Calculated properties

According to r²SCAN, static, by perturbation theory, Sb(BO<sub>3</sub>)(TeO<sub>3</sub>) (P31c, trigonal) has a powder average of the second-order non-linear coefficient d at zero frequency of 7.43 pm/V and a static SHG d<sub>max</sub> (parallel polarizations) of 9.87 pm/V.